Simulation summary

PET-OMAD-S (machine-learned potential) run on Sr3CaTe4 (space group Pm-3m) finished: transverse sound velocity vt of the polycrystalline aggregate = 2.111 km/s, Debye temperature from elastic constants = 213.4 K
PBEsol run on cubic LiNaSe (space group F-43m) finished: transverse sound velocity vt of the polycrystalline aggregate = 2.168 km/s, Debye temperature from elastic constants = 257.1 K